Computed values

According to r2SCAN meta-GGA, PbSr3O4 (No. 38) has a volume of the unit cell of 278.5 Å³ and a number of atoms in the cell of 16.

At the r2SCAN meta-GGA level, Zr2LaNaO6 (No. 121) shows a volume of the unit cell of 271.3 Å³, a number of formula units Z of 2 and a volume per atom of 13.56 Å³.